Simulation summary

Calculations on CuNi3 in P-6m2, #187 with r2SCAN meta-GGA yield a volume of the unit cell of 43.04 Å³ and a number of formula units Z of 1.
With r2SCAN meta-GGA, we obtain for Eu3Pt7B2 in R-3m a volume of the unit cell (hexagonal axes) of 612.7 Å³ and a number of atoms in the cell of 36.
Calculations on CdO in Pm-3n with DFT-LDA yield a volume of the unit cell of 232.6 Å³ and a number of atoms in the cell of 12.
With HSE06 hybrid DFT, we obtain for AuAsO3 in C2/m, #12 a volume of the unit cell (Z = 4) of 256.0 Å³.